## TiTe2 (titanium ditelluride) in Fdd2, No. 43
r²SCAN results
crystallographic density Dx: 5.577 g/cm3
nearest-neighbor distance averaged over all atoms: 2.731 Å
a-axis length: 11.18 Å
unit-cell parameter b: 26.08 Å
c-axis lattice parameter: 7.431 Å
average Ti-site bond length (4 nearest neighbors): 2.768 Å
lab value: TiTe2 (hexagonal, P-3m1): density 6.34 g/cm³

## Pt16Sn16S15 in R3, No. 146
r²SCAN results
crystallographic density Dx: 9.80 g/cm3
energy above the convex hull of competing phases: 46 meV atom⁻¹

## a-Co0.67B0.33
r²SCAN results
remark: a learned potential made the glass
dens.: 7.944 g/cm3
mean coordination number ⟨r⟩: 11.78
average distance between bonded atoms: 2.325 Å
formation energy relative to the pure elements: -0.010 eV atom⁻¹

## non-crystalline Ge0.19Sb0.19Te0.62
r2SCAN+rVV10 results
remark: a learned potential made the glass
dens.: 5.656 g/cm3
modulus of elasticity: 21.742 GPa
mean coordination number ⟨r⟩: 2.767
average distance between bonded atoms: 2.794 Å
formation energy relative to the pure elements: 0.029 eV atom⁻¹

## Cs3AgO in P6_3/mmc, No. 194
r²SCAN results
crystallographic density Dx: 4.256 g/cm3
nearest-neighbor distance averaged over all atoms: 3.073 Å
a-axis length: 8.091 Å
c-axis lattice parameter: 7.193 Å
mean Ag–neighbor distance (12 nearest neighbors): 4.211 Å

## non-crystalline Si0.18As0.27Sb0.23Te0.32
r2SCAN+rVV10 results
remark: a learned potential made the glass
dens.: 5.043 g/cm3
modulus of elasticity: 24.815 GPa
mean coordination number ⟨r⟩: 2.910
average distance between bonded atoms: 2.622 Å
formation energy relative to the pure elements: 0.052 eV atom⁻¹

## NiIr2O5 in C2/m
r2SCAN+U results
crystallographic density Dx: 9.40 g/cm3
energy above the convex hull of competing phases: 393 meV atom⁻¹

## Mn3Co in P4/mmm
r²SCAN results
crystallographic density Dx: 7.19 g/cm3
energy above the convex hull of competing phases: 73 meV atom⁻¹
cohesion energy: 3.70 eV atom⁻¹
D(EF): 0.67 per eV per atom

## amorphous Si95Sr5 oxide
a learned potential results
dens.: 2.307 g/cm3
atomic number density ρ0: 65.812 atoms/nm³
mean cation co-ordination number: 4.130

## Sn2Zn3Se2Te3 in C2/m, No. 12
r²SCAN results
crystallographic density Dx: 6.431 g/cm3
nearest-neighbor distance averaged over all atoms: 2.748 Å
a-axis length: 13.65 Å
unit-cell parameter b: 4.112 Å
c-axis lattice parameter: 10.20 Å
lattice angle β of the conventional cell: 118.5 °

## non-crystalline Ge0.09As0.47Te0.44
r2SCAN+rVV10 results
remark: a learned potential made the glass
mass density ρm: 5.23 g/cm3

## Ca3In2O6 in I4/mmm, No. 139
HSE results
crystallographic density Dx: 4.646 g/cm3
nearest-neighbor distance averaged over all atoms: 2.116 Å
a-axis length: 4.054 Å
c-axis lattice parameter: 19.39 Å
average In-site bond length (5 nearest neighbors): 2.065 Å

## non-crystalline Si0.74Ba0.15B0.11O1.795
r2SCAN+rVV10 results
remark: a learned potential made the glass
mass density ρm: 2.81 g/cm3

## Ca3Sc8In3S16 in P6_3/mmc, No. 194
r2SCAN+rVV10 results
crystallographic density Dx: 3.33 g/cm3
energy above the convex hull of competing phases: 49 meV atom⁻¹
cohesion energy: 5.23 eV atom⁻¹
D(EF): 0.20 per eV per atom

## LuNi2B2C (lutetium nickel borocarbide) in I4/mmm, No. 139
r²SCAN results
crystallographic density Dx: 8.67 g/cm3
energy above the convex hull of competing phases: -19 meV atom⁻¹
cohesion energy: 6.16 eV atom⁻¹
D(EF): 0.54 per eV per atom

## LaNi2Si2N in P4/mmm, No. 123
GGA-PBEsol results
crystallographic density Dx: 6.558 g/cm3
nearest-neighbor distance averaged over all atoms: 2.227 Å
a-axis length: 4.045 Å
c-axis lattice parameter: 5.051 Å
average Ni-site bond length (2 nearest neighbors): 2.023 Å

## Ag2BaGeCl6 in R3, No. 146
r²SCAN results
crystallographic density Dx: 3.811 g/cm3
nearest-neighbor distance averaged over all atoms: 2.633 Å
a-axis length: 7.175 Å
c-axis lattice parameter: 18.72 Å
average Ba-site bond length (6 nearest neighbors): 3.097 Å

## CaPtAl6 in P4/mmm, No. 123
r²SCAN results
crystallographic density Dx: 4.26 g/cm3
energy above the convex hull of competing phases: 25 meV atom⁻¹
cohesion energy: 4.19 eV atom⁻¹
D(EF): 0.31 per eV per atom

## non-crystalline silicon magnesium titanium oxynitride (Mg/(Si+Mg+Ti) = 0.4, Ti/(Si+Mg+Ti) = 0.06, N/(N+O) = 0.25)
a learned potential results
dens.: 2.787 g/cm3
atomic number density ρ0: 81.615 atoms/nm³
mean cation co-ordination number: 4.369

## Ba2Cu3In in Fmmm, No. 69
r²SCAN results
crystallographic density Dx: 5.77 g/cm3

## ordered MgGe0.5Si0.5N2 in Pmn2_1, No. 31
r2SCAN+rVV10 results
crystallographic density Dx: 3.85 g/cm3
energy above the convex hull of competing phases: 54 meV atom⁻¹
cohesion energy: 5.01 eV atom⁻¹

## Na5Pr4Ge4O16F in I-4
r²SCAN results
crystallographic density Dx: 4.92 g/cm3
energy above the convex hull of competing phases: 5 meV atom⁻¹

## SrSeS2 in C2/c, No. 15
r2SCAN+rVV10 results
remark: elastically unstable
crystallographic density Dx: 3.49 g/cm3

## MgPdP in P-62m, No. 189
r²SCAN results
crystallographic density Dx: 5.75 g/cm3